Within r²SCAN, TiTc (space group Pm-3m) is found to have a D_calc of 8.20 g/cm^3, a cohesive energy per atom of 6.00 eV/atom and a density of states at the Fermi level of 0.791 per eV per atom.
Within r²SCAN, Cu2HfO4 (space group P-1, triclinic) is found to have a D_calc of 8.05 g/cm^3, an energy relative to competing phases of 43 meV/atom and a cohesive energy per atom of 5.67 eV/atom.
Ge3O8Si (space group Pmmm, orthorhombic) was studied in r²SCAN, where its D_calc equals 5.80 g/cm^3, its energy relative to competing phases equals 62 meV/atom and its cohesive energy per atom equals 5.31 eV/atom.
a-Se0.68Ge0.23As0.09 was studied in r²SCAN+rVV10 (remark: a learned potential made the glass), where its material density equals 4.17 g/cm^3.
EuH6PrRu (space group F-43m, cubic) was studied in r²SCAN, where its D_calc equals 6.51 g/cm^3, its energy relative to competing phases equals 14 meV/atom and its density of states at the Fermi level equals 0.30 per eV per atom.
Within r²SCAN+rVV10, a-Hf0.46Si0.39La0.15O1.93 (remark: a learned potential made the glass) is found to have a material density of 6.019 g/cm^3, a modulus of elasticity in tension of 94.718 GPa, a mean coordination of the cations of 5.495, an average bond length of 2.049 Å and a ΔE_form of -3.422 eV/atom.
Within r²SCAN+D4, Sb10S3 (space group R-3m) is found to have a D_calc of 5.91 g/cm^3 and a density of states at the Fermi level of 0.08 per eV per atom.
Within r²SCAN+rVV10, a-Si0.54Al0.31P0.15O1.92 (remark: a learned potential made the glass) is found to have a material density of 2.34 g/cm^3.